Simulation summary

| formula | space group | case | experiment | theory | remark | result |
|---|---|---|---|---|---|---|
| LaZnIn | P6₃/mmc, no. 194 | - | - | DFT (r2SCAN) | - | shear modulus 42.4 GPa; E 103 GPa; Poisson's ratio ν 0.21; density ρ 6.78 g/cm^3; modulus of hydrostatic compression 56.4 GPa; elastic anisotropy index Aᵁ 0.68 |
| Sb₈S₃ | R-3m, no. 166 | - | - | r2SCAN+rVV10 | - | volume per atom 28 Å³/atom |
| LuVO₄ (lutetium orthovanadate) | C2/c, no. 15 | point defect Fe_V, sublattice concentration 1/4 | - | r2SCAN+rVV10 | - | net spin magnetic moment per cell 3 μB; maximum site-projected spin moment 2.166 μB |
| La₂AuIn | P4/mmm, no. 123 | - | - | DFT (r2SCAN) | - | bulk modulus B_0 60 GPa |
| Ag₆AuF₁₂ | P-1, no. 2 | - | - | DFT (r2SCAN) | - | C44 6.5 GPa; C55 16.5 GPa; C66 7.7 GPa; C14 1.4 GPa; C15 10.6 GPa; C16 3.1 GPa |
| NaFePO4 | Pnma | - | density 3.66 g/cm³ (maricite, measured specific gravity, natural mineral) | r2SCAN+U | - | energy above the convex hull 45 meV atom⁻¹; density ρ 3.55 g/cm^3 |
| Bi₈Ti₄O₂₁ | C2, no. 5 | - | - | DFT (r2SCAN) | - | calculated band gap of the nonpolar reference structure 2.12 eV |
| zinc-blende ZnTe | - | - | - | r2SCAN and r2SCAN+rVV10 | signs depend on the cell's orientation | ionic Pockels coefficient r41 -0.12 pm/V |
| CuP₃O₉ | P2₁2₁2₁, no. 19 | - | - | r2SCAN shifted to the HSE06 gap | - | calculated blueshift of the absorption onset from the bandgap 0.02 eV; threshold energy for direct absorption of 10 per micrometer 2.63 eV; direct absorption coefficient at 589 nm 0.00 per μm; maximum theoretical PV efficiency for a 0.5-micrometer-thick absorber (direct absorption only) 12.7 % |
| CaSb₄ | P2₁/c, no. 14 | - | - | DFT (r2SCAN) | - | average electron effective mass 0.44 m_e |
| cubic ZnSe(111)A on orthorhombic Ag₃PSe₄(010) | - | - | - | r2SCAN+rVV10 with HSE06 band edges | - | hole barrier from ZnSe into Ag₃PSe₄ -0.104 eV; electron barrier from Ag₃PSe₄ into ZnSe 0.910 eV |
| Ba₆PtTi₅O₁₈ | P3m1, no. 156 | at a temperature of 600 K | - | DFT (r2SCAN) | - | median free path of the heat carriers 8.0 nm; thermal-conductivity-weighted median phonon group velocity 2.9 km s⁻¹; median τ of heat-carrying phonons 2.6 ps |